{"compound": "K2RuONI5", "space_group": "Pnma", "system": "iodine vacancy diffusion, ion charge: -1, path: the easiest that leads in all three directions", "method": "r²SCAN+rVV10 on a learned potential's paths", "migration barrier in all three directions [eV]": 0.99}